Computed values

crystal & symmetry & functional & enthalpy of formation [eV atom⁻¹] \\
\hline
Na$_2$Mn$_2$As$_3$O$_{11}$ & C2 & PBE+U & -1.79 \\